First-principles data

Measurements on Ca2Si2O5(OH)2·H2O (Fdd2) find a refractive index of 1.62 (suolunite, at 589 nm, middle principal value). r2SCAN shifted to the HSE06 gap gives suolunite (Ca2Si2O5(OH)2·H2O) in Fdd2 a refractive index n (λ → ∞) of 1.61, a high-frequency dielectric constant of 2.61, a refractive index n (λ = 589 nm) of 1.63, a birefringence Δn at long wavelengths of 0.010, a birefringence Δn at 589 nm of 0.011 and an Abbe number Vd of 73.